First-principles data

Task: estimate the r2SCAN result for TaPt5 (space group #65).
Answer: bare Drude plasma energy 4.54 eV, smallest principal value of unscreened ħω_p 3.68 eV, lowest plasmon frequency 13.21 eV, solar energy absorption of an opaque layer 39 %, T_lum (film thickness 10 nm) 14 % and width of the hyperbolic frequency range 0.00 eV

Q: What does r2SCAN with spin–orbit coupling give for positive charge carriers (holes) in Ba4P2O (space group #64) (remark: The undoped crystal's own electrons and holes change the coefficient by 10 μV/K or more up to 10¹⁸ per cm³ at 900 K, and the second set's often at heavier doping and lower temperature too. Those values hang on the gap, and on giving electrons and holes the same relaxation time. r2SCAN usually makes a gap too narrow. HSE06 gives these bands a gap of 1.58 eV)?
A: The Seebeck coefficient at 900 K and a carrier concentration of 1e+18 cm⁻³ is 718 μV K⁻¹, the Seebeck coefficient at 900 K and a carrier concentration of 1e+19 cm⁻³ is 560 μV K⁻¹, the Seebeck coefficient at 900 K and a carrier concentration of 1e+20 cm⁻³ is 363 μV K⁻¹ and the Seebeck coefficient at 900 K and a carrier concentration of 1e+21 cm⁻³ is 175 μV K⁻¹.

Q: What does r2SCAN give for FePt12Al3 (space group P4/mmm)?
A: The average Fe Bader charge is 1.05 e, the average Pt Bader charge is -0.63 e and the average Al Bader charge is 2.17 e.

Q: What does r2SCAN+rVV10 give for K6OBr4 (space group R-3c)?
A: The shortest K–O bond length is 2.57 Å and the shortest K–Br bond length is 3.20 Å.

Task: estimate the r2SCAN+rVV10 result for a-Si–Se (33 at.% Si and 67 at.% Se) (remark: a learned potential made the glass).
Answer: high-frequency dielectric constant 4.53 and ε(0) 5.88

Task: estimate the r2SCAN result for a random alloy of ZrGe0.75Si0.25 (space group Pnma).
Answer: mean first-shell distance R for Zr–Ge pairs 2.83 Å, mean first-shell distance R for Zr–Si pairs 2.81 Å, mean nearest-neighbour Ge–Ge distance 2.63 Å, mean first-shell distance R for Ge–Si pairs 2.57 Å and mean nearest-neighbour Si–Si distance 2.50 Å

Q: What does r2SCAN+U give for SrCr2O4 (space group Pmmn)?
A: The maximum spin moment within an atomic sphere is 2.41 μB, the splitting between spin-up and spin-down bands averaged over the top 1 eV of filled states is 0.010 eV and the avg. spin splitting (CBM to CBM + 1 eV) is 0.012 eV.

Q: What does r2SCAN give for Ba2HfO2S2 (space group #139)?
A: The barium electric field gradient (V_zz) is 7.81 ×10²¹ V/m², the asymmetry parameter η of the Ba EFG tensor is 0.00, the absolute value of eQV_zz/h at the barium nucleus is 44.6 MHz, the highest nuclear quadrupole resonance frequency of barium is 22.3 MHz, the hafnium electric field gradient (V_zz) is 14.2 ×10²¹ V/m² and the asymmetry parameter η of the Hf EFG tensor is 0.00.

Q: What does r2SCAN give for Sc4NiRh2Pt (space group #166)?
A: The shortest Sc–Rh bond length is 2.73 Å, the shortest Sc–Ni bond length is 2.74 Å and the shortest Sc–Pt bond length is 2.80 Å.

Task: estimate the r2SCAN result for TiNiSn (space group #62).
Answer: interband imaginary permittivity ε″ at 0.5 eV 46, interband imaginary permittivity ε″ at 0.75 eV 37, interband imaginary permittivity ε″ at 1 eV 28, interband imaginary permittivity ε″ at 1.25 eV 26, interband imaginary permittivity ε″ at 1.5 eV 24 and interband imaginary permittivity ε″ at 2 eV 17

Task: estimate the r2SCAN result for Mg4SnN4 (space group #2).
Answer: cell volume per atom 13 Å^3/atom

Q: What does r2SCAN+U+rVV10 give for K2Mo2O5(C2O4)2·2H2O (space group P21/c)?
A: The hull distance is 94 meV/atom and the density ρ is 2.77 g/cc.

Task: estimate the HSE06 result for a (100)-oriented surface of RbZnInAs2 (space group #12) (13.5-Å-thick slab).
Answer: calculated E_g 0.9 eV

Q: What does HSEsol give for Nb5Si3 (space group I4/mcm)?
A: The enthalpy of formation is -0.8 eV per atom.
Experiment gives it a formation enthalpy of -451.9 kJ/mol (tetragonal, 298 K).

Task: estimate the PBEsol result for Al3As2P (space group P3m1).
Answer: effective mass of electrons 0.31 m0

Q: What does r2SCAN give for V3NiP4 (space group #6)?
A: The elastic modulus c11 is 269 GPa, the elastic modulus c12 is 42.3 GPa, the elastic modulus c13 is 109 GPa, the elastic modulus c22 is 192 GPa, the elastic modulus c23 is 76.6 GPa and the elastic modulus c33 is 278 GPa.

Task: estimate the r2SCAN result for a Ba dopant on a Sr site (9-fold site) in Sr5Ag2In (space group #69) (1 in every 20 substituted).
Answer: DOS within ~0.4 eV of E_F 0.744 states/eV per atom

Q: What does HSE06 give for Cu3AuS2 (space group R-3m)?
A: The calculated smallest direct band-gap energy E_g,dir is 2.67 eV, the calculated E_g (with SOC) is 2.42 eV and the calculated SOC-corrected minimum direct gap is 2.42 eV.

Q: What does r2SCAN+rVV10 give for K3Y3PuS8 (space group R-3m)?
A: The hull distance is 24 meV/atom, the cohesive energy is 5.05 eV per atom, the density ρ is 3.60 g/cc and the E_form (SOC) is -2.112 eV per atom.

Q: What does r2SCAN give for Hf3NiPdAuAl3 (space group P-6)?
A: The density of states at the Fermi level with spin-orbit coupling is 0.30 per eV per atom.

Q: What does HSE06 give for F_i at the Si0.5Ge0.5/Si(111) heterointerface (at a coverage of 1.95 × 10¹⁴ atoms cm⁻²) (remark: the alloy is an ordered stand-in)?
A: The E(impurity at interface) − E(impurity in bulk Si) is -0.03 eV, the bulk-to-interface segregation energy ΔE_seg (Si0.5Ge0.5 bulk reference) is -0.01 eV and the E(impurity in Si0.5Ge0.5) − E(impurity in Si) is -0.02 eV.

Task: estimate the HSE06 result for Ac2CoRhO6 (space group #14).
Answer: size of the largest magnetic moment inside any cobalt atomic sphere 2.61 μB, size of the largest magnetic moment inside any rhodium atomic sphere 0.63 μB and size of the largest magnetic moment inside any oxygen atomic sphere 0.11 μB

Task: estimate the r2SCAN result for Ni5Si2 (space group Cccm).
Answer: plasma energy ħω_p 2.99 eV, √⟨v_F²⟩ 2.70 ×10⁵ m/s, product of resistivity and mean free path 16.2 ×10⁻¹⁶ Ω m², minimum plasma frequency 2.34 eV, maximum Drude plasma frequency 3.32 eV and resistivity–mean free path product along the best axis 13.1 ×10⁻¹⁶ Ω m²

Task: estimate the r2SCAN+rVV10 result for C13H12O3 (space group #4).
Answer: K_0 12 GPa

Q: What does r2SCAN+U shifted to the HSE06 gap give for CrRuF6 (space group #148)?
A: The RI at 589 nm (polarization ⊥ c) is 1.84 and the RI at 589 nm (along c) is 1.88.

Q: What does r2SCAN give for La3CoNi (space group #12)?
A: The cobalt electric field gradient (V_zz) is -5.29 ×10²¹ V/m², the asymmetry parameter η of the Co EFG tensor is 0.59, the absolute value of eQV_zz/h at the cobalt nucleus is 53.7 MHz, the highest nuclear quadrupole resonance frequency of cobalt is 11.1 MHz, the nickel electric field gradient (V_zz) is 4.53 ×10²¹ V/m² and the asymmetry parameter η of the Ni EFG tensor is 0.80.

Q: What does HSE06 give for Cs2RbMn2Cl7 (space group I4/mmm)?
A: The calculated E_g is 5.5 eV.

Task: estimate the r2SCAN with HSE06 band edges result for antisite S on the Zn sublattice in Zn4SeS3 (space group #215).
Answer: ZPL energy for hole capture by the -1 charge state 1.78 eV, lattice relaxation energy for hole capture by the -1 charge state 1.22 eV, average phonon energy for hole capture in charge state -1 10 meV, S (Huang–Rhys, lower bound) for h⁺ capture at q = -1 120.9 and classical activation barrier to radiationless hole capture at a centre of charge -1 0.06 eV

Q: What does AMSET without the carriers' screening of phonons (r2SCAN's bands fitted to HSE06's, with spin-orbit coupling) give for RhTaO4 (space group I41md)?
A: The p-type carrier mobility at 600 K computed with AMSET is 3 cm²/(V s), the maximum p-type power factor at 600 K from AMSET is 3.9 μW/(cm K²), the Seebeck coefficient calculated with AMSET at 600 K and a hole concentration of 10¹⁹ cm⁻³ is 465 μV K⁻¹, the p-type zT_max at 600 K for an assumed κ_lat is 0.21, the hole mobility μ_h at 600 K along the second-highest-mobility axis (AMSET) is 3 cm²/(V s) and the polar optical phonon scattering rate of holes in the pure crystal at 600 K is 320.0 per ps.

Task: estimate the r2SCAN result for Ir4GeSi3 (space group #6).
Answer: CIELAB lightness L* 67, CIELAB red-green coordinate a* -1, b* value -7 and chroma in the CIE L*a*b* colour space 7

Task: estimate the r2SCAN result for SrPd2Au4 (space group #139).
Answer: absolute value of eQV_zz/h at the palladium nucleus 54.0 MHz and highest nuclear quadrupole resonance frequency of palladium 16.2 MHz

Task: estimate the r2SCAN+rVV10 result for Ge4SiSe6 (space group #9) (remark: elastically unstable).
Answer: elastic modulus c44 11.3 GPa, elastic modulus c55 7.5 GPa, elastic modulus c66 -0.6 GPa, elastic modulus c15 3.4 GPa, elastic modulus c25 3.9 GPa and elastic modulus c35 7.8 GPa